First-principles data

V$_{2}$TaHfC$_{4}$ (C2/m), +4.5% uniaxial deformation along [100] by BEEF-vdW (remark: doubtful: the average over energy may be far from the value at the Fermi level itself, and can even change the other way) → density of states within about 0.2 eV of the Fermi level 0.412 states/eV per atom